Simulation summary

Within MS1, SnW2S8 (P-3m1, No. 164) is found to have an average DOS within approximately ±0.4 eV of the Fermi level of 0.479 states/eV per atom.
Within r2SCAN+rVV10 with HSE06 band edges, Sr3SiO(100) covered by Ca3BiN(110) is found to have a conduction band step from the substrate to the film of 0.04 eV.
Mn2Am2O7 (Fd-3m, No. 227) was studied in r2SCAN+U, where its free-carrier plasma energy without interband screening equals 1.46 eV, its solar energy absorption of an opaque layer equals 73 %, its T_lum (film thickness 10 nm) equals 73 % and its mean imaginary dielectric constant ε₂ due to interband transitions at wavelengths of 800 to 2500 nm equals 10.
Nd2O3 (Ia-3) (at 300 K) was studied in r2SCAN meta-GGA, where its median mean free path of heat-carrying phonons equals 150 nm, its median vg of heat-carrying phonons equals 2.7 km s⁻¹ and its median lifetime of heat-carrying phonons equals 47 ps.
interfacial antimony impurity on silicon lattice sites, epitaxial NiSi2(111) on Si(111), type B (1.95·10¹⁴ at./cm²) was studied in r2SCAN meta-GGA (remark: a nearly equal site gives another shift; a lone dopant may differ; an idealized interface; this method failed its lab check), where its Schottky barrier height for electrons, φBn equals 0.39 eV and its p-type Schottky barrier height equals 0.39 eV.
C19H16FN3O (P-1, No. 2) was studied in r2SCAN+rVV10, where its electron density-of-states effective mass equals 11 m0, its conduction-band effective DOS at 300 K equals 9.7e+20 cm^-3, its ΔE to next CB equals 0.00 eV, its hole density-of-states effective mass equals 15 m0, its 300 K effective density of valence-band states NV equals 1.5e+21 cm^-3 and its energy separation between the two highest valence bands equals 0.05 eV.
Y2ZrTaAs2 (Immm, No. 71) was studied in HSE06 hybrid DFT, where its average DOS within approximately ±0.4 eV of the Fermi level equals 0.639 states/eV per atom, its highest zone-center phonon frequency of the computed cell equals 244.2 cm^-1 and its mixing enthalpy with respect to I4/mmm YZrAs and I4/mmm YTaAs equals 17.14 meV/atom.
Within HSE06 hybrid DFT, La3GeN (Pm-3m) is found to have an average DOS within approximately ±0.2 eV of the Fermi level of 0.478 states/eV per atom.
Within r2SCAN+rVV10, hexagonal BN(0001) grown on TiS2(0001) is found to have an ideal work of separation of 0.34 J m⁻², a smallest cross-interface atomic separation of 3.29 Å and an interfacial dipole energy of -0.31 eV.
Within HSE06 + SOC, LaInTe2 (Amm2) is found to have a S_undoped(300 K) of -364 μV/K, a S_undoped(600 K) of -168 μV/K and a S_undoped(900 K) of -90 μV/K.
K4Ti2(PO4)F9 (P21/c, No. 14) was studied in r2SCAN meta-GGA, where its electron effective mass along b equals 15 m0.
Within r2SCAN meta-GGA, chalcopyrite CuBS2 (remark: without LO-TO splitting) is found to have an ω_max(Γ) of 654 cm^-1.
Negative charge carriers (e⁻) in TlSe-type thallium monosulfide was studied in HSE06 + SOC, where its Seebeck coefficient (1e+18 cm⁻³ doping, 600 K) equals -569 μV/K, its Seebeck coefficient (1e+19 cm⁻³ doping, 600 K) equals -372 μV/K, its Seebeck coefficient (1e+20 cm⁻³ doping, 600 K) equals -191 μV/K and its Seebeck coefficient (1e+21 cm⁻³ doping, 600 K) equals -84 μV/K.
MnGeBr4 (C2/m) was studied in r2SCAN+U+rVV10, where its zz component of the Mn electric-field-gradient tensor in its principal axis system equals 0.42 ×10²¹ V/m², its ηQ(Mn) equals 0.28, its magnitude of the Mn quadrupole coupling constant equals 3.33 MHz, its frequency of the uppermost Mn NQR line equals 0.984 MHz, its zz component of the Ge electric-field-gradient tensor in its principal axis system equals 0.84 ×10²¹ V/m² and its ηQ(Ge) equals 0.27.
Within HSE06 hybrid DFT, layered perovskite K2SrTa2O7 (remark: doubtful: it includes the strain energy of another functional's geometry) is found to have a heat of formation of -2.86 eV atom⁻¹.
CoFe8 (I4/mmm) was studied in DFT (PBEsol), where its lowest ω_opt(Γ) (< 0 if imaginary) equals 201.6 cm^-1.
Within r2SCAN meta-GGA, the 121Sb Mössbauer spectrum of CuAuSb (F-43m) is found to have a chemical isomer shift of antimony with respect to InSb of -1.39 mm/s and a nuclear quadrupole coupling constant of antimony of 0.00 mm/s.
Heusler LiAg2Sn was studied in r2SCAN meta-GGA, where its real part of the dielectric constant at a wavelength of 633 nm equals 2.3 and its imaginary permittivity ε″ at 633 nm equals 3.8.
Within MACE-MPA-0 (machine-learned potential), KNO2 (Amm2) (remark: doubtful: it relaxed to a cell whose proportions differ from the given one's by over 8%) is found to have a lowest ω_opt(Γ) (< 0 if imaginary) of -60.07 cm^-1.
Within r2SCAN meta-GGA, UHf3C4 (R-3m, No. 166) is found to have a net magnetization of 0.00 μ_B/atom.
Within r2SCAN+rVV10, Hg2TaNbH2S4 (P-6m2, No. 187) is found to have a computed E_gap of 0.34 eV.
Mg6Pt (Cmcm) was studied in r2SCAN meta-GGA, where its reflectance at 450 nm equals 77 %, its reflectance at 550 nm equals 80 %, its reflectance at 633 nm equals 80 % and its reflectance at 650 nm equals 80 %.
Y2W2O9 (P-1, No. 2) was studied in r2SCAN meta-GGA, where its heat of formation equals -2.98 eV atom⁻¹.
SrMn2F6 (P-31m, No. 162) was studied in r2SCAN+U, where its bulk modulus equals 66 GPa.